First-principles data

Mg4Nb2O9 (space group P-3c1) by r2SCAN0 -> theoretical bandgap energy 6.50 eV
Pt$_{3}$RhTa$_{4}$ (space group C2/m) by r2SCAN -> K$_{0}$ 265 GPa
SrZrO$_{3}$ (SZO) (space group Imma) by r2SCAN shifted to the HSE06 gap -> direct-transition absorption onset at α = 1 × 10⁴ cm⁻¹ 5.48 eV, theoretical E$_{onset}$ − E$_{g}$ 0.34 eV, direct-transition absorption onset at α = 10 × 10⁴ cm⁻¹ 5.79 eV, direct absorption coefficient at 589 nm 0.00 per μm, η$_{max}$ of an ideal 0.5 μm thick solar cell (direct transitions only) 0.0 %
IrRhSr$_{2}$O$_{6}$ (space group C2/m) by r2SCAN -> K$_{0}$ 167 GPa
PtGe/AlGaSb$_{2}$(001) Schottky junction by r2SCAN with HSE06 band edges (remark: this method failed a lab check: a barrier's change between two contacts on one III–V crystal; this method failed a lab check: a barrier's change between two nitrides or other such compounds on Si or Ge) -> Schottky barrier Φ$_{n}$ 0.53 eV, Schottky barrier Φ$_{p}$ 0.32 eV
HgIn2PbBr4 (space group C2/m) by SevenNet-l3i5 (machine-learned potential) (remark: doubtful: it relaxed to a cell whose proportions differ from the given one's by over 8%) -> mean atomic volume 36.5 Å³/atom
Ga$_{5}$CoMg (space group P4/mmm) by r2SCAN -> free-carrier plasma frequency 5.59 eV, square root of the mean-square Fermi velocity 6.86 ×10⁵ m/s, product of resistivity and mean free path 12.1 ×10⁻¹⁶ Ω m², lowest free-carrier plasma energy 5.50 eV, Drude plasma energy (maximum over directions) 5.76 eV, figure of merit ρλ along the optimal transport axis 10.5 ×10⁻¹⁶ Ω m²
InNi$_{8}$Ca$_{3}$ (space group R3m), neutral nickel vacancy (site 1 of 4), 36-atom supercell, elemental reference states by HSE06 (remark: doubtful: it includes the strain energy of another functional's geometry) -> E$_{f}$ 1.08 eV
ordered Cd$_{0.5}$Zn$_{0.5}$Se (space group I$\bar{4}$2d), selenium vacancy, optimal growth conditions for forming the defect by r2SCAN+rVV10 with HSE06 band edges (remark: further charges may be stable) -> formation energy (E$_{F}$ = E$_{g}$/2) 1.65 eV
LiIrCdH6 (space group F-43m) by r2SCAN -> mean atomic volume 8.7 Å³/atom
C$_{18}$H$_{14}$CuN$_{8}$ (space group P$\bar{1}$) by r2SCAN+rVV10 -> stiffness coefficient c$_{45}$ -1.8 GPa, stiffness coefficient c$_{46}$ -0.6 GPa, stiffness coefficient c$_{56}$ 2.7 GPa
Ag$_{6}$CaO$_{8}$ (space group Fm$\bar{3}$m) by r2SCAN -> ε$_{1}$ at 633 nm 4.3, Im(ε) at 633 nm 3.8